Sr2HfZrO6 (Pmm2) by PBEsol → cell volume (10 atoms) 139.8 Å³
hexagonal LuAlCO (P6_3mc, #186) by SCAN → unit-cell volume (Z = 2) 101.0 Å³
monoclinic Mg5Zn2O7 (C2/m, #12) by PBEsol → cell volume V 264.7 Å³, number of atoms in the cell 28
greenockite (cadmium sulfide) by PBE+D3 → unit-cell volume 101.3 Å³, number of formula units Z 2
TiNiPd2 (P4/mmm) by PBEsol → cell volume V 53.79 Å³, number of atoms in the cell 4
rhombohedral Pb2SeTe (R-3m, #166) by r2SCAN → cell volume V (hexagonal axes, 12 atoms) 384.7 Å³
triclinic C4H6F4Li2N2O11S4 (P-1, #2) by r2SCAN+rVV10 → cell volume (66 atoms) 782.1 Å³, volume per atom 11.85 Å³
tetragonal Li2Mg3F8 (P4_32_12, #96) by r2SCAN+rVV10 → unit cell volume 587.6 Å³, number of atoms in the cell 52
AgInCr4Se8 (F-43m) by r2SCAN → unit cell volume (56 atoms) 1253 Å³
orthorhombic Sr2PtAu (Amm2, #38) by PBEsol → cell volume (8 atoms) 214.8 Å³
tetragonal thorium nitride bromide (ThNBr) (P4/nmm, #129) by revTPSS → cell volume (6 atoms) 127.2 Å³
monoclinic barium metaniobate (BaNb2O6) (C2/m, #12) by SevenNet-l3i5 (machine-learned potential) → volume of the unit cell 294.2 Å³, number of formula units Z 2